DFT results

crystal  symmetry  theory  lowest photon energy with direct absorption coefficient α_dir ≥ 1 μm⁻¹ [eV]  computed excess of the optical onset over the energy gap [eV]  lowest photon energy with direct absorption coefficient α_dir ≥ 10 μm⁻¹ [eV]  optical absorption coefficient for vertical transitions at a wavelength of 589 nm [per μm]  maximum theoretical PV efficiency for a 0.5-micrometer-thick absorber (direct absorption only) [%]
monoclinic MgUCl6  #12  r2SCAN+rVV10 shifted to the HSE06 gap  3.29  0.13  5.41  0.00  1.1
monoclinic RbCoAlCl6  #5  r2SCAN+U+rVV10 shifted to the HSE06 gap  4.44  0.08  5.83  0.00  0.0
orthorhombic KPu2Cl7  #65  r2SCAN+rVV10 shifted to the HSE06 gap  3.63  0.15  5.62  0.00  0.6
α-potassium octahydrotriborate  -  r2SCAN shifted to the HSE06 gap  7.64  0.28  7.74  0.00  0.0